DFT results

YSc2Ru3 [P4/mmm] / r²SCAN / DOS(EF): 0.77 per eV per atom
Ca₂Mg(BO₃)₂ [C2/m, No. 12], at a temperature of 300 K / r²SCAN / third-order anharmonic force in classically sampled thermal configurations as a percent of the harmonic force: 13 / Γ_4ph as a percentage of Γ_total for heat-carrying phonons: 17 / 100 × κC/(κP + κC): 15
Y₈CAs₃Te₄ [R3̄m, No. 166] / r²SCAN+rVV10 / C11: 146 GPa / C12: 38.2 GPa / C13: 51.6 GPa / C33: 131 GPa / C44: 61.3 GPa / C14: -18.2 GPa
T2-phase Nb₅GeB₂ / r²SCAN / Nb 4d contribution to N(EF) in states per eV per Nb atom: 0.50 / Ge 4s contribution to N(EF) in states per eV per Ge atom: 0.012 / Ge 4p contribution to N(EF) in states per eV per Ge atom: 0.051 / B 2p contribution to N(EF) in states per eV per B atom: 0.096
zinc blende cobalt mononitride / r²SCAN / volumetric mass density: 6.30 g/cm³ / energy relative to competing phases: 119 meV atom⁻¹ / energy of cohesion: 4.65 eV per atom / N(EF): 0.47 per eV per atom
Ba₃AgGa₂ [Cmmm, No. 65] / r²SCAN / n(Ga 4p) per atom summed over filled states: 2.7 / EF-referenced center of mass of the occupied Ga 4p partial DOS: -0.97 eV
Sr₂Pd₄As₃ [I4̄m2, No. 119], P = 6 GPa / HSE / theoretical bandgap energy: 0.00 eV
NiAs-type CrS [P63/mmc], on the lattice of TiS / GGA-PBEsol / theoretical bandgap energy: 0.00 eV
SrZnOSe [P63mc] / r²SCAN / V/N: 20.7 Å^3/atom
TlYP₂Se₆ [P2₁, No. 4] / r²SCAN+rVV10 / V/N: 25.9 Å^3/atom
ZnMoO4 [P2/c], (001) surface, 9.7 Å film / HSEsol (remark: doubtful: it includes the strain energy of another functional's geometry) / surface formation energy: 0.81 J/m²
MgGaGe [R-3m] / r²SCAN / average partial charge on magnesium by Bader partitioning: 1.54 e / average partial charge on gallium by Bader partitioning: -0.04 e / average partial charge on germanium by Bader partitioning: -1.50 e
ErNi₄Cd [F4̄3m, No. 216] / r²SCAN / ε2 at 3 eV excluding the intraband (Drude) term: 9.3 / ε2 at 5 eV excluding the intraband (Drude) term: 7.2
NaHF₂(011̄2) [R3̄m]/HfO₂(100) [Pca2₁] / r²SCAN+rVV10 / ideal work of separation: 0.776 J/m² / shortest interatomic distance across the interface: 2.16 Å / interfacial dipole shift: -2.52 eV
SrHgIn₂Ge [I4mm, No. 107] / optB88-vdW (remark: doubtful) / density of states within about 0.2 eV of the Fermi energy: 0.310 states/eV per atom
VMoRhIr [Pmmm, No. 47] / r²SCAN / bandgap calculated with spin–orbit coupling (SOC): 0.00 eV
Tl3UPu3Te8 [R-3m] / r²SCAN+rVV10 / average partial charge on thallium by Bader partitioning: 0.50 e / average partial charge on uranium by Bader partitioning: 1.75 e / average partial charge on plutonium by Bader partitioning: 1.57 e / average partial charge on tellurium by Bader partitioning: -1.00 e
C2ZnN2 [I-42d] / HSE06+D3 (remark: doubtful) / directional harmonic mean hole mass ⟨1/mh*⟩⁻¹: 4.792 m_0
FePdPtCu [I4̄m2, No. 119] / r²SCAN / net magnetization: 1.00 Bohr magnetons per atom
Sr5Sn2Bi [I4/mcm] / r²SCAN / interstitial electron count per f.u.: 0.35
CuHg₂AlTe₄ [I4̄, No. 82], temperature: 300 / HSE / κph at 300 K along the most thermally conductive direction, from the BTE at the HSE06 level: 1.63 W/m-K / directionally averaged lattice thermal conductivity κL of the isotopically pure crystal at 300 K from the HSE06 phonon BTE: 1.55 W/m-K / four-phonon scattering fraction for heat-carrying phonons at 300 K (BTE, HSE06): 24.0 % / phonon mean free path at which the normalized cumulative κL reaches 0.5 (BTE with HSE06, T = 300 K): 132.9 nm / a-axis lattice thermal conductivity at 300 K (BTE, HSE06): 1.51 W/m-K / lattice thermal conductivity κb at 300 K from HSE06 BTE calculations: 1.51 W/m-K
BaZnSb₂ [I4/mmm, No. 139] / r²SCAN+rVV10 / DOS at the Fermi level (SOC included): 0.16 per eV per atom
ThCdAsN [R3̄m, No. 166] / r²SCAN / As-site Vzz: 6.92 ×10²¹ V/m² / As quadrupolar asymmetry parameter ηQ: 0.00 / size of the As NMR quadrupolar coupling CQ: 52.0 MHz / frequency of the uppermost As NQR line: 26.0 MHz / N-site Vzz: -1.58 ×10²¹ V/m² / N quadrupolar asymmetry parameter ηQ: 0.00
CoNiPt₂ [Cmmm, No. 65] / r²SCAN / formation enthalpy: -0.14 eV per atom
CH₈N₄O₄Te [P1̄, No. 2], +2% (100) biaxial strain / r²SCAN+rVV10 / V/N: 9.3 Å^3/atom
Cs₃TiF₇ [P4/mbm, No. 127] / r²SCAN / energy above the hull (EAH): 0.0 meV atom⁻¹ / energy of cohesion: 4.60 eV per atom / volumetric mass density: 4.31 g/cm³
NaK₃ZrSe₂S₂ [Cmm2, No. 35] / r²SCAN+SOC / V/N: 52.6 Å^3/atom
yttrium iodide, Hf_{Y} defect in a sheet, 1 out of 8 / LDA / electron affinity (EA): 4.08 eV
C₈H₈O₂Te₂ [P1̄, No. 2], -1% (001) biaxial strain / HSE06+D3 / theoretical bandgap energy: 1.12 eV
La3Au4Zn7 [C2/m] / r²SCAN (remark: metallic, and in good metals electrons carry most of the heat) / K/G: 3.17 / longitudinal sound velocity vL: 3.55 km/s / shear wave velocity: 1.67 km/s / average elastic wave velocity vm: 1.88 km/s / Debye temperature θD: 206 K / minimum lattice contribution to the thermal conductivity: 0.52 W/m-K
C₁₄H₁₄Cl₂N₂O₄Zn [C2/c, No. 15] / r²SCAN+rVV10 shifted to the HSE06 gap / principal index of refraction at λ = 589 nm with vibration direction 20° from c: 1.74 / refractive index at 589 nm for light polarized along b: 1.74 / principal refractive index at 589 nm (12° from a): 1.89
FeZrF₆ [Immm, No. 71] / r²SCAN+U / pressure derivative of the band gap: -34.5 meV/GPa / theoretical bandgap volume deformation potential αV: 2.85 eV / theoretical derivative of the smallest direct gap with respect to ln V: 2.77 eV / normalized volume derivative of the magnetic moment, (V/M)(dM/dV): 0.00 / inverse volume compressibility: 82.7 GPa